According to DFT (PBEsol), Pb3ZrTi2O9 (Pmm2, orthorhombic) has a conventional cell volume of 199.6 Å³ and a number of formula units Z of 1.

According to r2SCAN meta-GGA, AgCuHgSnS4 (I-4) has a unit cell volume (Z = 2) of 366.8 Å³.

According to DFT (PBE), SrSi2 (I4/mmm, tetragonal) has a cell volume (Z = 2) of 171.8 Å³.

At the HSE06 hybrid DFT level, Nb5Ge (Cmmm, orthorhombic) shows a cell volume (12 atoms) of 207.6 Å³ and a volume per atom of 17.30 Å³.

At the r2SCAN+D4 level, rock-salt NaCl (Fm-3m) shows a volume of the conventional unit cell (8 atoms) of 174.6 Å³ and a volume per atom of 21.83 Å³.

According to vdW-DF-cx, CsNiCl3 (P63/mmc, hexagonal) has a conventional cell volume (Z = 2) of 255.6 Å³ and a volume per atom of 25.56 Å³.

At the DFT (PBEsol) level, AgI (Fm-3m) shows a unit cell volume of 214.5 Å³, a number of formula units Z of 4 and a volume per atom of 26.81 Å³.

At the r2SCAN meta-GGA level, Cs2Pd3 (R-3m, rhombohedral) shows a unit cell volume (hexagonal axes) of 505.3 Å³ and a number of formula units Z of 3.

At the CHGNet 0.3.0 (machine-learned potential) level, Bi (P4/nmm, tetragonal) (remark: doubtful) shows a volume of the conventional unit cell of 70.54 Å³ and a number of atoms in the cell of 2.

According to PET-MAD-S 1.6 (machine-learned potential), Ni2AgCuAl2 (Amm2, orthorhombic) has a unit-cell volume of 180.3 Å³ and a number of formula units Z of 2.

According to MACE-MPA-0 (machine-learned potential), ScPt2Zn2 (P4/mmm, tetragonal) has a volume of the unit cell of 85.47 Å³ and a number of atoms in the cell of 5.

According to optB88-vdW, CoAlCl6 (C2/m, monoclinic) has a volume of the unit cell of 679.1 Å³ and a number of atoms in the cell of 32.

At the PET-OMAD-S (machine-learned potential) level, alpha-Mg shows a unit cell volume (2 atoms) of 44.83 Å³.

According to r2SCAN meta-GGA, YPt2In (P63/mmc, hexagonal) has a conventional cell volume (Z = 2) of 161.4 Å³ and a volume per atom of 20.18 Å³.

According to r2SCAN meta-GGA, LiTi2Al (Fm-3m, cubic) has a volume of the unit cell (Z = 4) of 261.0 Å³ and a volume per atom of 16.31 Å³.

According to r2SCAN meta-GGA, ThMg35B72 (Amm2, orthorhombic) has a cell volume of 2125 Å³, a number of atoms in the cell of 216 and a volume per atom of 9.840 Å³.